Calculations on AgPdSn2F11 (C2/m) with DFT-r2SCAN yield a mean combined spin moment of each Pd atom and the polarization it induces of 2 μ_B. Calculations on a ruthenium dioxide/AlGaAs$_2$(001) Schottky junction with r2SCAN with HSE06 band edges (remark: this method failed a lab check: a barrier's change between two contacts on one III–V crystal; this method failed a lab check: a barrier's change between two nitrides or other such compounds on Si or Ge) yield an electron Schottky barrier of 0.995 eV and a hole Schottky barrier of 0.744 eV.